Computed values

We ran r2SCAN+rVV10 with HSE06 band edges on WSe2 (0001) (P6_3/mmc)/Tb2O2Te (101) (I4/mmm) (remark: 4f levels left out) and found that its hole barrier from WSe2 into Tb2O2Te is -0.99 eV and its electron barrier from Tb2O2Te into WSe2 is -1.33 eV.
We ran HSE06 hybrid DFT on LiCa3OsO6 in R-3c and found that its birefringence at 193 nm from the HSE06 band structure is 0.019 and its refractive index n at 193 nm from the HSE06 band structure is 1.93.
When Mg3SnP2Se2 in Pmc21 is calculated with r2SCAN+rVV10, the calculated minimum direct band gap is 1.11 eV.
We ran r2SCAN meta-GGA on SrAuZn2Sn in I4mm and found that its ρ × λ (worst axis) is 16.6 ×10⁻¹⁶ Ω m².
We ran r2SCAN meta-GGA on Zn3Ga5 in R-3m and found that its C11 is 83.4 GPa, its C12 is 52.1 GPa, its C13 is 50.0 GPa, its C33 is 164 GPa, its C44 is 31.4 GPa and its C14 is -0.5 GPa.
When As4HfNi3PdTi2 in Pm, no. 6 is calculated with r2SCAN meta-GGA, the N(EF) with SOC is 0.16 per eV per atom.
We ran r2SCAN meta-GGA on AlLa12Ni5 in Immm, no. 71 and found that its dNN(Ni–Ni) is 2.69 Å, its minimum lanthanum–nickel bond distance d_min is 2.77 Å and its minimum lanthanum–aluminum bond distance d_min is 3.51 Å.
When GeAsSe (001) (Pnna)/Sc2O3 (100) (Ia-3) is calculated with r2SCAN+rVV10 with HSE06 band edges, the hole barrier from GeAsSe into Sc2O3 is 0.977 eV and the electron barrier from Sc2O3 into GeAsSe is -2.43 eV.
We ran PBEsol on HSE06 bands on mobile electrons in ordered Ge0.25Si0.75 in P-4m2, no. 115 and found that its carrier drift mobility (300 K) is 2100 cm²/Vs, its weighted mobility μw at 300 K is 460 cm²/Vs, its carrier diffusion coefficient at 300 K is 54 cm²/s, its momentum scattering time (300 K) is 450 fs, its acoustic phonon contribution to resistivity (to the nearest 5%) is 45 and its conductivity effective mass at 300 K is 0.37 m₀.
We ran HSE06 hybrid DFT on AuF6Sb in Fm-3m, no. 225 and found that its electronic part of the relative permittivity (εel) is 2.13, its refractive index (RI) is 1.46, its double refraction is 0.000, its sub-bandgap reflectance is 0.035 and its electronic polarizability is 10.9 Å³ per formula unit.
When CaScF5 in C2/c is calculated with HSE06 hybrid DFT, the calculated electronic band gap is 9.0 eV.
We ran HSE06 hybrid DFT on LaO48Sr16Ta8Y7 in I4/m, no. 87 and found that its calculated band gap with SOC is 5.22 eV.
We ran r2SCAN meta-GGA on Ca8PdSn2 in C2/m, no. 12 and found that its reflectivity at 450 nm is 46 %, its reflectivity at 550 nm is 48 %, its reflectivity at 633 nm is 50 % and its reflectivity at 650 nm is 50 %.
When 9R-BaO3Ru in R-3m, no. 166 is calculated with HSE03, the near-Fermi-level density of states (DOS, window half-width ≈ 0.4 eV) is 0.434 states/eV per atom.
When MnTa2 in Cmcm, no. 63 is calculated with r2SCAN meta-GGA, the imaginary part of the interband dielectric function at 0.5 eV is 29, the imaginary part of the interband dielectric function at 0.75 eV is 35, the imaginary part of the interband dielectric function at 1 eV is 36, the imaginary part of the interband dielectric function at 1.25 eV is 37, the imaginary part of the interband dielectric function at 1.5 eV is 37 and the imaginary part of the interband dielectric function at 2 eV is 33.
When Ge2SbSc4 in I-42d, no. 122 is calculated with r2SCAN meta-GGA, the shear modulus G is 45.8 GPa, the Young's modulus E is 116 GPa, the transverse contraction ratio is 0.26, the mass density is 4.99 g/cc, the bulk modulus (K) is 82.0 GPa and the universal anisotropy factor AU is 0.17.